DFT results

According to TM, Ni3Co3Ir2 (Pmm2, No. 25) ((1+1) SL) has a net magnetic moment μ of 1.02 μ_B/atom.
According to r2SCAN+rVV10 with HSE06 band edges, MgAl2Se4(0001)/SrWO4(101) has a valence band lineup (MgAl2Se4 measured from SrWO4) of 1.38 eV and a conduction band lineup (MgAl2Se4 measured from SrWO4) of -2.61 eV.